DFT results

When 9R-BaRuO3 (R-3m, #166) is calculated with DFT-r2SCAN, the cell volume (hexagonal axes) is 621.5 Å³ and the number of formula units Z is 9.
When intermetallic Pt9Ga2Sn (P4/mmm, #123) is calculated with DFT-r2SCAN, the cell volume is 184.6 Å³ and the number of formula units Z is 1.
When intermetallic TaRhPt (Pnma, #62) is calculated with DFT-r2SCAN, the cell volume (12 atoms) is 187.0 Å³.
When B20 CoSi (P213, #198) is calculated with PW91, the cell volume (8 atoms) is 87.74 Å³.
When GaAlP2 (P-4m2) is calculated with DFT-PBEsol, the cell volume (4 atoms) is 81.19 Å³.
We ran DFT-r2SCAN on Sb4Al3P6As (R3m, #160) and found that its cell volume (hexagonal axes, 42 atoms) is 1198 Å³.
We ran HSEsol on KAg2PTe4 (I-42m) and found that its cell volume (16 atoms) is 501.7 Å³ and its volume per atom is 31.35 Å³.
When the lanthanum gold antimonide LaAuSb2 (P4/nmm, #129) is calculated with DFT-r2SCAN, the cell volume is 212.0 Å³, the number of formula units Z is 2 and the volume per atom is 26.50 Å³.
When intermetallic WAg2Ni2 (C2/m, #12) is calculated with DFT-PBEsol, the cell volume (Z = 2) is 138.6 Å³.
We ran DFT-PBEsol on Zn3S2Se (Imm2, #44) and found that its cell volume (12 atoms) is 242.2 Å³ and its volume per atom is 20.18 Å³.
When the lithium cobalt chloride Li2CoCl4 (Cmmm, #65) is calculated with DFT-PBE, the cell volume is 544.9 Å³ and the number of formula units Z is 4.
We ran MACE-MPA-0 (machine-learned potential) on Cs3Li3Sb2 (R-3m) and found that its cell volume (hexagonal axes, 24 atoms) is 957.2 Å³.